Calculated properties

Q: What does learned potential, on a structure that it relaxed and DFT didn't give for a (10-10)-oriented surface of palladium platinum antimonide PdPtSb2 (#164)?
A: The MLIP adsorption energy of C (MLIP-relaxed structure, no DFT relaxation) is 4.34 eV, the adsorption energy of CH3 predicted by a machine-learned interatomic potential on its own optimized structure, with no DFT optimization is 0.78 eV and the C adsorption energy minus CH3 adsorption energy from a machine-learned potential (geometry optimised with that potential, not DFT) is 3.55 eV.

Q: What does learned potential, on a structure that it relaxed and DFT didn't give for a (101)-oriented surface of orthorhombic CoP?
A: The MLIP adsorption energy of C (MLIP-relaxed structure, no DFT relaxation) is 2.68 eV, the adsorption energy of CH3 predicted by a machine-learned interatomic potential on its own optimized structure, with no DFT optimization is 0.32 eV and the C adsorption energy minus CH3 adsorption energy from a machine-learned potential (geometry optimised with that potential, not DFT) is 2.36 eV.